crystal, symmetry, functional, remark, maximum on-site magnetic moment [μ_B], magnetisation μ0M [T], spin polarization ratio at the Fermi energy (absolute value) [%], min(E_non-FM) − EFM [meV per magnetic atom]
hexagonal KFe12Sn3Sb3, "P-62m, #189", r2SCAN, -, 2.76, 1.06, 24, 17
Sr2FeTiO6, P4/mmm, r2SCAN+U, the magnetic order is undecided, 3.59, 0.40, 100, 0.0